First-principles data

potassium copper oxide KCu₃O₄ (P4/mmm, No. 123) / r2SCAN+U / K_0 61 GPa
digallium pentatelluride (Ga₂Te₅) (Cc, No. 9) / r2SCAN+rVV10 and r2SCAN (remark: signs depend on the cell's orientation) / d11 coefficient 1.2 pC/N / d12 coefficient -0.1 pC/N / d13 coefficient -0.3 pC/N / d15 coefficient -173 pC/N / d24 coefficient -6.2 pC/N / d26 coefficient 0.0 pC/N
BeZn2SeTe2 (P3m1) / HSE06 / computed band gap 1.83 eV
calcium tin fluoride CaSn₂F₁₁ (Ibam, No. 72) / r2SCAN / electron effective mass m_n* (density of states) 20 m_e / conduction band effective density of states N_c at room temperature 2.2e+21 cm⁻³ / energy offset of the next same-spin conduction band 0.00 eV / energy offset to the CBM of the other spin channel 2.82 eV / effective mass of a hole (m*_h) 3.1 m_e / hole density-of-states effective mass 4.6 m_e
niobium chromium carbide Nb₂Cr₂C₃ (P4/mmm, No. 123) / PBEsol / cell volume per atom 10.9 Å3/atom
thallium antimony telluride (TlSbTe₂) (R-3m, No. 166), (10-14) facet, outermost layer Te, subsurface TlSb / r2SCAN+rVV10 / tensile surface stress τ averaged over in-plane directions -0.1 N/m
thallium neodymium sulfide TlNdS₂ (R-3m, No. 166), cobalt replacing neodymium / r2SCAN+rVV10 with HSE06 band edges (remark: further charges may be stable) / zero-phonon energy for electron capture at a centre of charge -1 1.18 eV / E_rel (e⁻ capture at q = -1) 0.84 eV / average phonon energy for electron capture in charge state -1 10 meV / lower-bound estimate of the Huang–Rhys parameter S for electron trapping in charge state -1 80.4 / classical barrier for electron capture by multiphonon emission at a center of charge -1 0.04 eV
Sc₃PdGa₂AlGe₂ (Amm2, No. 38) / r2SCAN / partial DOS of Sc 3d states at E_F per eV and Sc atom 0.64 / partial DOS of Pd 4d states at E_F per eV and Pd atom 0.22 / partial DOS of Ga 4s states at E_F per eV and Ga atom 0.054 / partial DOS of Ga 4p states at E_F per eV and Ga atom 0.21 / partial DOS of Al 3p states at E_F per eV and Al atom 0.16 / partial DOS of Ge 4s states at E_F per eV and Ge atom 0.025
perovskite calcium zirconium sulfide, calculated at 600 K / r2SCAN / a-axis lattice thermal conductivity 1.3 W/(m·K) / κ_L along b 1.3 W/(m·K) / lattice part of the thermal conductivity along c 1.2 W/(m·K)
cadmium gallium oxide CdGa₁₀O₁₆ (R3m, No. 160) / r2SCAN / ρ 6.14 g/cm³ / formation energy ΔE_cp relative to the most competing phases 27 meV/atom / cohesive energy E_c 4.78 eV per atom
lanthanum silver tin selenide La₃AgSnSe₇ (P6₃, No. 173) / r2SCAN+rVV10 / magnetization M 0.00 μB/atom
ytterbium gallium nitride YbGa₂N₂ (P6₃/mmc, No. 194), (10-11) facet / r2SCAN / surface energy per unit area 1.02 J/m2